Ca2Au4ZnSi3 (space group P-4m2) by DFT-r2SCAN (remark: metallic, and in good metals electrons carry most of the heat) → bulk over shear modulus 3.23, longitudinal sound speed 4.00 km/s, transverse sound speed 1.87 km/s, mean sound speed 2.11 km/s, Debye temperature 235 K, minimum lattice thermal conductivity 0.60 W/(m K)
hexagonal Mg2Cu7Al12 (space group P-6) by DFT-r2SCAN (remark: metallic, and in good metals electrons carry most of the heat) → bulk over shear modulus 2.44, longitudinal sound speed 5.51 km/s, transverse sound speed 2.84 km/s, mean sound speed 3.18 km/s, Debye temperature 385 K, minimum lattice thermal conductivity 1.0 W/(m K)
tetragonal Rh2Zn3 (space group P4/m) by DFT-r2SCAN (remark: metallic, and in good metals electrons carry most of the heat) → bulk over shear modulus 2.47, longitudinal sound speed 5.11 km/s, transverse sound speed 2.62 km/s, mean sound speed 2.93 km/s, Debye temperature 367 K, minimum lattice thermal conductivity 1.0 W/(m K)
monoclinic Zr3PdGa3 (space group C2/m) by DFT-r2SCAN (remark: metallic, and in good metals electrons carry most of the heat) → bulk over shear modulus 2.03, longitudinal sound speed 5.36 km/s, transverse sound speed 2.92 km/s, mean sound speed 3.26 km/s, Debye temperature 367 K, minimum lattice thermal conductivity 0.89 W/(m K)
tetragonal LaYV2O8 (space group I-4m2) by DFT-r2SCAN → bulk over shear modulus 2.95, longitudinal sound speed 6.40 km/s, transverse sound speed 3.09 km/s, mean sound speed 3.48 km/s, Debye temperature 427 K, minimum lattice thermal conductivity 1.2 W/(m K)
tetragonal Ti2RhPt9 (space group P4/mmm) by DFT-r2SCAN (remark: metallic, and in good metals electrons carry most of the heat) → bulk over shear modulus 2.49, longitudinal sound speed 4.65 km/s, transverse sound speed 2.38 km/s, mean sound speed 2.67 km/s, Debye temperature 322 K, minimum lattice thermal conductivity 0.86 W/(m K)
monoclinic CoPd3Ge4 (space group Pm) by DFT-r2SCAN (remark: metallic, and in good metals electrons carry most of the heat) → bulk over shear modulus 2.29, longitudinal sound speed 4.83 km/s, transverse sound speed 2.53 km/s, mean sound speed 2.83 km/s, Debye temperature 339 K, minimum lattice thermal conductivity 0.89 W/(m K)
cubic perovskite LaCuO3 by DFT-r2SCAN → bulk over shear modulus 1.77, longitudinal sound speed 6.81 km/s, transverse sound speed 3.86 km/s, mean sound speed 4.30 km/s, Debye temperature 570 K, minimum lattice thermal conductivity 1.6 W/(m K)